{"compound": "TiBeSi", "space_group": "P63/mmc", "method": "r2SCAN", "phonon-limited resistivity at 300 K along the most conductive direction (r2SCAN) [uOhm cm]": 10.64, "resistivity ratio of the least conductive to the most conductive direction at the r2SCAN level": 1.42, "resistivity due to phonon scattering at 77 K, calculated with Ziman's formula [uOhm cm]": 0.98, "temperature coefficient of resistivity (TCR) due to electron-phonon scattering at 300 K, calculated with r2SCAN [% per K]": 0.436, "Drude relaxation time at 300 K (r2SCAN) [fs]": 32.5, "r2SCAN plasma frequency [eV]": 3.37}